First-principles data

We ran SevenNet-l3i5 (machine-learned potential) on NiCu₆Ge in Amm2, orthorhombic and found that its unit cell volume is 192.6 Å³ and its number of formula units Z is 2.
When RuOS in Cmmm, orthorhombic is calculated with PET-OMAD-S (machine-learned potential), the unit-cell volume is 159.9 Å³ and the number of atoms in the cell is 12.
When HfZn₇ in Fm-3m, cubic is calculated with r2SCAN meta-GGA, the conventional cell volume (Z = 4) is 501.6 Å³.
When La₂PdAg₂ in Amm2, orthorhombic is calculated with r2SCAN meta-GGA, the volume of the conventional unit cell (10 atoms) is 252.8 Å³.
When 2H-WSeS in P63mc is calculated with r²SCAN+rVV10, the unit-cell volume is 115.8 Å³ and the number of atoms in the cell is 6.
When W(PO₄)N in Cmc2₁, orthorhombic is calculated with r2SCAN meta-GGA, the volume of the conventional unit cell is 402.1 Å³ and the number of atoms in the cell is 28.
We ran r2SCAN meta-GGA on LaY₂GaO₆ in P2₁, monoclinic and found that its volume of the unit cell (20 atoms) is 260.2 Å³.
When La₃RuAg in P-1, triclinic is calculated with r2SCAN meta-GGA, the unit-cell volume (Z = 2) is 292.7 Å³.
We ran DFT-LDA on SiSe₂ (silicon diselenide) in P-3m1, trigonal and found that its volume of the conventional unit cell (3 atoms) is 61.67 Å³ and its volume per atom is 20.56 Å³.
When LaTi2Al20 in Fd-3m is calculated with r2SCAN meta-GGA, the cell volume is 3137 Å³ and the number of atoms in the cell is 184.
When Al₇P₄As₃ in R3m, rhombohedral is calculated with r2SCAN meta-GGA, the volume of the conventional unit cell (hexagonal axes) is 903.9 Å³, the number of formula units Z is 3 and the volume per atom is 21.52 Å³.
When CuPd₇S₈ in Pm, monoclinic is calculated with r2SCAN meta-GGA, the volume of the unit cell (16 atoms) is 276.5 Å³.
We ran DFT (PBEsol) on Co₂Pd₃PtNi₂ in Amm2, orthorhombic and found that its unit cell volume (Z = 2) is 203.2 Å³ and its volume per atom is 12.70 Å³.
We ran r2SCAN meta-GGA on SrMg₂P₂ in P-3m1, trigonal and found that its unit cell volume (Z = 1) is 116.1 Å³.
When HgGa₂Te₂ in R-3m, rhombohedral is calculated with vdW-DF3-opt2, the volume of the unit cell (hexagonal axes) is 482.2 Å³ and the number of atoms in the cell is 15.
We ran r2SCAN meta-GGA on Tl2AsBi in I-42d and found that its unit-cell volume (Z = 4) is 570.0 Å³.
When In₂Ga₄O₉ in P-3c1, trigonal is calculated with r2SCAN meta-GGA, the cell volume (Z = 2) is 318.9 Å³.
We ran r²SCAN+D3(BJ) on Ti₃GaN₂ in P6₃/mmc, hexagonal and found that its unit cell volume is 138.9 Å³, its number of atoms in the cell is 12 and its volume per atom is 11.57 Å³.
We ran r²SCAN+rVV10 on Ti₅Co₄Al in P4/mmm, tetragonal and found that its unit cell volume is 137.9 Å³ and its number of formula units Z is 1.
We ran r2SCAN meta-GGA on TiNbC in R3m and found that its volume of the conventional unit cell (hexagonal axes, Z = 3) is 123.0 Å³.
When NaAuBr2 in R-3m is calculated with PET-OMat-S (machine-learned potential), the volume of the unit cell (hexagonal axes) is 313.9 Å³ and the number of formula units Z is 3.
When ZnTe (zinc telluride) in P6₃mc, hexagonal is calculated with r²SCAN+rVV10, the unit cell volume is 225.8 Å³ and the number of atoms in the cell is 8.
When Hg₃S₂Te in P3m1, trigonal is calculated with DFT (PBEsol), the volume of the conventional unit cell (Z = 1) is 170.2 Å³ and the volume per atom is 28.37 Å³.
When Sc₂WAl₃ in R-3m, rhombohedral is calculated with r2SCAN meta-GGA, the volume of the conventional unit cell (hexagonal axes, 18 atoms) is 324.7 Å³ and the volume per atom is 18.04 Å³.